crystal & symmetry & system & method & remark & result & measured \\
\hline
BiGaPt$_{2}$Zr$_{2}$ & I$\bar{4}$2d, No. 122 & gallium vacancy & r²SCAN with HSE06 band edges & further charges may be stable & ZPL (h⁺ capture at q = -1) 0.72 eV; relaxation energy for hole capture in charge state -1 0.06 eV; free-to-bound emission peak (radiative hole capture, initial q = -1) 0.65 eV; free-to-bound emission linewidth at 300 K (hole capture in charge state -1) 0.13 eV & - \\
silver hexafluoroantimonate (AgSbF$_{6}$) & R$\bar{3}$, No. 148 & at 6 GPa & HISS & - & wavenumber of the lowest-lying optical phonon at the Brillouin zone centre (negative if imaginary) 88.07 cm^-1 & - \\
CrVP$_{2}$O$_{8}$F$_{2}$ & P$\bar{1}$, No. 2 & - & r²SCAN+U & - & magnitude of the V quadrupole coupling constant 10.3 MHz; position of the highest-frequency peak in the vanadium NQR spectrum 2.19 MHz; phosphorus electric field gradient (V$_{zz}$) -4.07 ×10²¹ V/m²; P-site field-gradient asymmetry parameter 0.63; fluorine electric field gradient (V$_{zz}$) 12.5 ×10²¹ V/m²; F-site field-gradient asymmetry parameter 0.28 & - \\
erbium tantalate (ErTaO$_{4}$) & P2/c, No. 13 & at 600 K & DFT-r2SCAN & - & κ$_{lat}$ 3.4 W/m-K; lattice thermal conductivity κ$_{l}$ in the absence of isotopic disorder 3.4 W/m-K; κ$_{L}$ at 100 nm grain size 2.9 W/m-K; thermal diffusivity of the lattice 1.1 mm²/s; isochoric heat capacity Cv 3.19 MJ/(m³ K); heat-capacity-weighted anharmonic linewidth (% of frequency) 4.4 & - \\
double perovskite CrSr$_{2}$SbO$_{6}$ & C2/m, No. 12 & - & r²SCAN+U & - & Cr 3d orbital occupancy per atom 4.1; DOS-weighted average of E − E$_{VBM}$ over occupied Cr 3d states -2.30 eV; Sb 5s orbital occupancy per atom 0.6; DOS-weighted average of E − E$_{VBM}$ over occupied Sb 5s states -8.68 eV; Sb 5p orbital occupancy per atom 1.0; DOS-weighted average of E − E$_{VBM}$ over occupied Sb 5p states -5.49 eV & - \\
SnCs$_{3}$F$_{7}$ & P4/mbm, No. 127 & - & DFT-r2SCAN & - & Sn–F nearest-neighbor distance 1.97 Å; Cs–F nearest-neighbor distance 2.95 Å & - \\
Al$_{2}$Ca$_{5}$Sb$_{6}$ & Pbam, No. 55 & - & r²SCAN+rVV10 & - & energy above hull (E$_{hull}$) 0.0 meV/atom; cohesive energy E$_{c}$ 3.66 eV/atom; mass per unit volume 4.35 g/cm³; ΔE$_{f}$ with SOC -0.947 eV/atom & density = 4.31 g/cm³ (theoretical density from unit cell) \\
Zr5Co & Cm & - & DFT-r2SCAN & - & Néel transition temperature 146 K; mean-field critical temperature 250 K; paramagnetic Curie–Weiss temperature 217 K; magnon energy bandwidth 220 meV; speed of the fastest magnons 28 km s⁻¹ & - \\
Pa$_{2}$Rb$_{3}$H$_{2}$O$_{5}$ & I4/mmm, No. 139 & - & DFT-r2SCAN & - & magnetization 0.050 T; Fermi-level spin polarization 100 % & - \\
corundum-type titanium(III) oxide & R$\bar{3}$c, No. 167 & - & DFT-r2SCAN & - & net magnetic moment μ 0.00 Bohr magnetons per atom & - \\
NiSc$_{3}$Ge$_{3}$ & C2/m, No. 12 & - & DFT-r2SCAN & metallic, and in good metals electrons carry most of the heat & Pugh ratio (K/G) 1.64; v$_{l}$ 5.94 km s⁻¹; speed of sound (transverse waves) 3.44 km s⁻¹; v$_{m}$ 3.82 km s⁻¹; T$_{D}$ 438 K; κ$_{min}$ 1.1 W/m-K & - \\
Ba$_{2}$Sb$_{2}$O$_{7}$ & Imma, No. 74 & at 300 K & DFT-r2SCAN & - & third- to second-order force ratio F$_{3}$/F$_{2}$ in percent at classical thermal displacements 15; percentage contribution of four-phonon processes to the scattering of heat-carrying phonons 14; tunnelling contribution as a percentage of thermal conductivity 15 & - \\